First-principles data

r2SCAN gives Mn4Ni3Be3Si2 (P-6m2) a volume of the conventional unit cell (12 atoms) of 135.8 Å³.